Ti4C3Bi [R-3m], (0001) surface by r2SCAN => WF 4.72 eV
SnAsSe<sub>3</sub>, two-dimensional structure, bilayer, 180° twist, Se on top of Se by BEEF-vdW => WF 5.48 eV
magnesium platinum phosphide (MgPt<sub>5</sub>P) [P4/mmm], (100) face, terminated by MgPt<sub>2</sub> over Pt<sub>3</sub>P by r2SCAN => WF 4.56 eV
Sr2Ti2O5 [P4/mmm], (101) surface, ending in Sr over TiO by r2SCAN => WF 2.63 eV
intermetallic TiRuRhAl (110) [F-43m], 6.4 Å thick layer by r²SCAN+rVV10 => WF 4.57 eV
copper zinc germanide (Cu<sub>6</sub>Zn<sub>5</sub>Ge) [P2/m], (001) face, 6.4 Å thick layer by HSE06 => WF 4.74 eV
intermetallic NbRh<sub>2</sub> (131) [Cmmm], terminated by Nb over 4 Rh by r2SCAN => WF 4.84 eV
intermetallic Co<sub>2</sub>RhPt (001) [P4/mmm], terminated by RhPt over 2 Co by r2SCAN => WF 5.07 eV
bismuth palladium oxide (Bi<sub>3</sub>PdO<sub>7</sub>) [C222<sub>1</sub>], (111) face, terminated by O over O and Bi by r2SCAN => WF 5.85 eV
intermetallic Mn<sub>2</sub>Co<sub>3</sub> (01-18) [R-3m] by r2SCAN => WF 4.21 eV
intermetallic Zr<sub>3</sub>ZnIn<sub>2</sub> (100) [P4/mmm], terminated by half a layer of ZnIn<sub>2</sub> over 3 Zr by r2SCAN => WF 3.87 eV
calcium manganese iron phosphide (CaMnFeP<sub>2</sub>) [I-4m2], (101) face, terminated by Ca over Fe by r2SCAN => WF 2.56 eV
titanium silicide (Ti<sub>2</sub>Si) [I4/mcm], (332) face by r2SCAN => WF 4.16 eV
intermetallic Y<sub>3</sub>Pd<sub>2</sub>Zn<sub>9</sub> (012) [Immm] by r2SCAN => WF 3.80 eV
bismuth antimonide (Bi<sub>2</sub>Sb) [P-3m1], (01-11) face by r²SCAN+rVV10 => WF 4.12 eV
calcium copper silicide (CaCu<sub>2</sub>Si<sub>2</sub>) [I4/mmm], (101) face by r2SCAN => WF 2.72 eV
L12 HfPt<sub>3</sub> (211) by r2SCAN => WF 4.75 eV
barium strontium cobalt nitride (BaSrCoN<sub>2</sub>) [C2/m], (20-1) face by r2SCAN => WF 1.87 eV
yttrium nickel boride (YNi<sub>4</sub>B) [P6/mmm], (11-22) face, treated as non-magnetic by r2SCAN => WF 3.99 eV
Ca5Ag4Zn [P4/mmm], (001) surface, ending in Ag over Ca, Ag, Ca, Ag, Ca and Zn by r2SCAN => WF 3.86 eV
Sr2NiBi [Pnma], (011) surface by PBEsol => WF 2.36 eV
yttrium cobalt silicide (YCoSi<sub>2</sub>) [Cmcm], (131) face, treated as non-magnetic by r2SCAN => WF 4.04 eV
titanium vanadium oxide (Ti<sub>6</sub>VO<sub>12</sub>) [P1], (10-2) face by r2SCAN => WF 4.08 eV
intermetallic Ca<sub>3</sub>Au<sub>2</sub>Bi<sub>2</sub> (131) [Cmmm] by PBEsol => WF 3.49 eV
Hf2Zr6N [P-3m1], (01-12) surface by r2SCAN => WF 3.70 eV
LaRhPdSn2 [P21/m], (010) surface by r2SCAN => WF 3.98 eV
intermetallic MgAu<sub>2</sub> (001) [Cmcm], terminated by MgAu<sub>2</sub> over MgAu<sub>2</sub> by r2SCAN => WF 4.23 eV
intermetallic WCu<sub>4</sub>Al<sub>3</sub>, thin (110)-oriented layer, ≈8-Å-thick layer by r2SCAN => WF 4.47 eV
Y3SiTe2 [Immm], (011) surface, ending in Te over Y by r²SCAN+rVV10 => WF 4.59 eV
La8Al2Ge [C2/m], (100) surface, 8.8 Å film by HSEsol => WF 2.73 eV
Y2PdCuAl4 [Amm2], (100) surface, ending in YCu over Al by r2SCAN => WF 2.77 eV
B20 RhSi [P213], (100) surface by PBEsol => WF 4.62 eV